r2SCAN+rVV10 gives BiAl2O5 (P4/mmm, #123) an energy of formation of -2.3 eV/atom. PET-MAD-S 1.6 (machine-learned potential) predicts that CTiV (P3m1, No. 156) ((1,1) superlattice) has an energy of formation of -0.7 eV/atom. SCAN gives CaMg$_{4}$Ge$_{3}$ (P4/mmm, No. 123) (remark: doubtful: it includes the strain energy of another functional's geometry) an energy of formation of -0.4 eV/atom. r2SCAN predicts that KBa2LaF8 (I4/mmm) has an energy of formation of -4.1 eV/atom. r2SCAN+rVV10 predicts that Ba$_{9}$Cd$_{4}$Sb$_{8}$Te (Pmc2$_{1}$, No. 26) has an energy of formation of -1.1 eV/atom. HSE06 predicts that Sc$_{2}$SeS (P6$_{3}$/mmc, No. 194) has an energy of formation of -2.0 eV/atom. r2SCAN predicts that ScCoAl (Amm2, No. 38) has an energy of formation of -0.4 eV/atom. r2SCAN+U predicts that AgV(SO$_{4}$)$_{2}$ (R-3, No. 148) has an energy of formation of -1.6 eV/atom.